Within PBEsol, trigonal Sr$_2$BO$_3$Br (space group P321) is found to have a unit-cell volume (7 atoms) of 154.0 Å³.